First-principles data

We ran DFT (r2SCAN) on SrNiSn4 (Cmcm) and found that its magnitude of CQ(Ni) is 3.14 MHz and its maximum nickel nuclear quadrupole resonance (NQR) frequency is 1.60 MHz. When Sr2ScNbO6 (P2_1/c) is calculated with DFT (r2SCAN), the magnitude of CQ(Sc) is 1.79 MHz, the maximum scandium nuclear quadrupole resonance (NQR) frequency is 0.369 MHz, the Vzz(Nb) is 0.80 ×10²¹ V/m², the asymmetry parameter of the electric field gradient at Nb is 0.63, the magnitude of CQ(Nb) is 6.21 MHz and the maximum niobium nuclear quadrupole resonance (NQR) frequency is 1.00 MHz. We ran r2SCAN+rVV10 on CuGa2Se3Br (Cm) and found that its magnitude of CQ(Br) is 260 MHz and its maximum bromine nuclear quadrupole resonance (NQR) frequency is 139 MHz. We ran DFT (r2SCAN) on La2CoRu2 (Immm) and found that its magnitude of CQ(Co) is 43.1 MHz, its maximum cobalt nuclear quadrupole resonance (NQR) frequency is 9.23 MHz, its Vzz(Ru) is -11.0 ×10²¹ V/m², its asymmetry parameter of the electric field gradient at Ru is 0.39, its magnitude of CQ(Ru) is 122 MHz and its maximum ruthenium nuclear quadrupole resonance (NQR) frequency is 35.5 MHz. We ran DFT (r2SCAN) on TiNiRhPd (Pmmm) and found that its magnitude of CQ(Ni) is 6.22 MHz, its maximum nickel nuclear quadrupole resonance (NQR) frequency is 3.11 MHz, its Vzz(Rh) is -7.05 ×10²¹ V/m², its asymmetry parameter of the electric field gradient at Rh is 0.17, its Vzz(Pd) is -5.12 ×10²¹ V/m² and its asymmetry parameter of the electric field gradient at Pd is 0.99. When C10H10Li2O8S2 (P2_1/c) is calculated with r2SCAN+rVV10, the magnitude of CQ(S) is 3.50 MHz and the maximum sulfur nuclear quadrupole resonance (NQR) frequency is 1.82 MHz. We ran DFT (r2SCAN) on Ta3V2Ru (P4/mmm) and found that its magnitude of CQ(Ru) is 58.8 MHz and its maximum ruthenium nuclear quadrupole resonance (NQR) frequency is 17.6 MHz. When NaCu2UBr8 (P-1) is calculated with r2SCAN+U, the magnitude of CQ(Cu) is 51.4 MHz and the maximum copper nuclear quadrupole resonance (NQR) frequency is 26.0 MHz. When low-temperature orthorhombic ammonia borane (NH3BH3) is calculated with r2SCAN+rVV10, the magnitude of CQ(B) is 1.40 MHz and the maximum boron nuclear quadrupole resonance (NQR) frequency is 0.702 MHz. We ran DFT (r2SCAN) on FeRh2Zn (P4/mmm) and found that its magnitude of CQ(Zn) is 1.03 MHz and its maximum zinc nuclear quadrupole resonance (NQR) frequency is 0.309 MHz. When K2MnCrCl6 (I4/m) is calculated with r2SCAN+U+rVV10, the magnitude of CQ(Mn) is 21.6 MHz, the maximum manganese nuclear quadrupole resonance (NQR) frequency is 6.47 MHz, the Vzz(Cr) is -6.15 ×10²¹ V/m², the asymmetry parameter of the electric field gradient at Cr is 0.00, the magnitude of CQ(Cr) is 22.3 MHz and the maximum chromium nuclear quadrupole resonance (NQR) frequency is 11.2 MHz. We ran r2SCAN+rVV10 on Na2ZnGeBr6 (R3) and found that its magnitude of CQ(Ge) is 15.8 MHz and its maximum germanium nuclear quadrupole resonance (NQR) frequency is 2.64 MHz.